First-principles data

monoclinic C4H12CuN2O6 (space group C2/c, no. 15) by r2SCAN+D3(BJ) -> lowest optical phonon at the zone centre (negative if imaginary) 48.22 cm⁻¹
rhombohedral NbScCa2O6 (space group R-3, no. 148) by PBEsol -> lowest optical phonon at the zone centre (negative if imaginary) -93.55 cm⁻¹, mean electronic relative permittivity 4.970, long-wavelength refractive index (mean over directions) 2.229, birefringence (extraordinary less ordinary index) -0.007
monoclinic molybdenum trioxide (MoO3) (space group Cc, no. 9) by HSE06 (remark: doubtful) -> lowest optical phonon at the zone centre (negative if imaginary) 18.67 cm⁻¹
tetragonal In2Co (space group P4/mmm, no. 123) by SevenNet-0 (machine-learned potential) -> lowest optical phonon at the zone centre (negative if imaginary) 53.70 cm⁻¹
BaNaN (space group I4mm) by SevenNet-l3i5 (machine-learned potential) -> lowest optical phonon at the zone centre (negative if imaginary) -99.55 cm⁻¹
trigonal Zn2Cd3MgSe6 (space group P3m1, no. 156), under biaxial strain of +1.6% in the (11-20) plane by HSE06 -> lowest optical phonon at the zone centre (negative if imaginary) 24.53 cm⁻¹
hexagonal strontium oxide (SrO) (space group P63mc, no. 186) by r2SCAN -> lowest optical phonon at the zone centre (negative if imaginary) 47.56 cm⁻¹, mean electronic relative permittivity 3.136, long-wavelength refractive index (mean over directions) 1.771, birefringence (extraordinary less ordinary index) 0.014; vs measured: SrO (Fm-3m): electronic permittivity = 3.31 (square of refractive index), refractive index = 1.87 (average index)
rhombohedral MoNbCN (space group R3m, no. 160), P = 2.5 GPa by PET-OMAD-S (machine-learned potential) -> lowest optical phonon at the zone centre (negative if imaginary) 177.1 cm⁻¹
trigonal Zn6S2Se3Te (space group P3m1, no. 156) by r2SCAN -> lowest optical phonon at the zone centre (negative if imaginary) 31.73 cm⁻¹, mean lattice thermal conductivity at 300 K 10.64 W/(m K), lattice thermal conductivity across the c axis at 300 K 11.86 W/(m K), mean lattice thermal conductivity at 300 K with a single isotope of each element 11.10 W/(m K)
rhombohedral SrBaK2I6 (space group R3, no. 146), under biaxial strain of -1.5% in the (0001) plane, other dimensions fixed by PBEsol -> lowest optical phonon at the zone centre (negative if imaginary) 21.31 cm⁻¹, mean electronic relative permittivity 3.242, long-wavelength refractive index (mean over directions) 1.800, birefringence (extraordinary less ordinary index) 0.001
tetragonal AgRbBr2 (space group P4/nmm, no. 129) by r2SCAN+D3(BJ)-ATM -> lowest optical phonon at the zone centre (negative if imaginary) 22.44 cm⁻¹, mean electronic relative permittivity 3.234, long-wavelength refractive index (mean over directions) 1.798, birefringence (extraordinary less ordinary index) -0.050
tetragonal SrCs2H4 (space group I4/mmm, no. 139), using the Cs2CaH4 cell parameters by r2SCAN -> lowest optical phonon at the zone centre (negative if imaginary) 47.82 cm⁻¹, mean electronic relative permittivity 3.100, long-wavelength refractive index (mean over directions) 1.761, birefringence (extraordinary less ordinary index) 0.004